CuMgO2 in Cmme was studied in r2SCAN meta-GGA, where its rms vibrational amplitude of copper along a single axis at T = 298 K equals 0.067 angstrom, its rms vibrational amplitude of magnesium along a single axis at T = 298 K equals 0.070 angstrom and its rms vibrational amplitude of oxygen along a single axis at T = 298 K equals 0.071 angstrom.

Within r²SCAN+rVV10, NaDySe2 in R-3m is found to have an rms vibrational amplitude of sodium along a single axis at T = 298 K of 0.134 angstrom, an rms vibrational amplitude of dysprosium along a single axis at T = 298 K of 0.091 angstrom and an rms vibrational amplitude of selenium along a single axis at T = 298 K of 0.092 angstrom.